Within PBE, RuCu₂Ga₃ (Cmmm) is found to have a magnetic moment per atom of 0.00 μB/atom.

Ca₅Y₄Te₁₁ (R-3m) was studied in r²SCAN+rVV10, where its magnetic moment per atom equals 0.00 μB/atom.

CdZrBr₆ (P-31c) was studied in r²SCAN+D4, where its magnetic moment per atom equals 0.00 μB/atom.

LiSr₂MnH₆ (P-3m1) was studied in r²SCAN+rVV10, where its magnetic moment per atom equals 0.00 μB/atom.

Within r²SCAN, EuPdGa2 (Cmcm) is found to have a magnetic moment per atom of 1.78 μB/atom.

Ni3Se2S4 (P21/c) was studied in r²SCAN, where its magnetic moment per atom equals 0.00 μB/atom.

Within r²SCAN, TiO(SeO4) (Pnma) is found to have a magnetic moment per atom of 0.00 μB/atom.

Within r²SCAN, Sr2NbO4 (P4/mmm) is found to have a magnetic moment per atom of 0.00 μB/atom.

Within PBE, LiFe₂F₆ (P4₂/mnm) is found to have a magnetic moment per atom of 0.00 μB/atom.

ZrRhSb (F-43m) was studied in r²SCAN+rVV10, where its magnetic moment per atom equals 0.00 μB/atom.

Within r²SCAN+rVV10, ScAl₃C₃ (R3m) is found to have a magnetic moment per atom of 0.00 μB/atom.

Y₄C₇ (P2₁/c) was studied in r²SCAN, where its magnetic moment per atom equals 0.00 μB/atom.

CsInI₃ (Pm-3m) was studied in r²SCAN+rVV10, where its magnetic moment per atom equals 0.00 μB/atom.

rhombohedral BTO (R3m) was studied in PBEsol, where its magnetic moment per atom equals 0.00 μB/atom.

RbPb₂Cl₅ (I4/mcm) was studied in PBEsol, where its magnetic moment per atom equals 0.00 μB/atom.

Cs₂PbI₂Br₂ (I4/mmm) was studied in HSE06+D3, where its magnetic moment per atom equals 0.00 μB/atom.

CuNi2O3 (Cmcm) was studied in r²SCAN, where its magnetic moment per atom equals 0.00 μB/atom.

Within r²SCAN+rVV10, YPt₂Sn (P6₃/mmc) is found to have a magnetic moment per atom of 0.00 μB/atom.

Within r²SCAN, Cu2Ge5Te4Se8 (I-4) is found to have a magnetic moment per atom of 0.00 μB/atom.

FeZrTe (F-43m) was studied in r²SCAN, where its magnetic moment per atom equals 0.00 μB/atom.

KCu3Se3 (Pm-3n) was studied in r²SCAN+rVV10, where its magnetic moment per atom equals 0.00 μB/atom.

Within r²SCAN, La₃Sb (Pm-3m) is found to have a magnetic moment per atom of 0.00 μB/atom.

Within r²SCAN+rVV10, HgMo₃Te₂Se₄ (P-6m2) is found to have a magnetic moment per atom of 0.00 μB/atom.

Within PBE, NbBeBO (Cm) is found to have a magnetic moment per atom of 0.00 μB/atom.